DFT results

1. monoclinic W2GeSi3 (P21/m): r2SCAN cell volume (12 atoms) 165.8 Å³, volume per atom 13.82 Å³
2. rutile VO2 (P42/mnm): LDA cell volume 55.97 Å³, number of atoms in the cell 6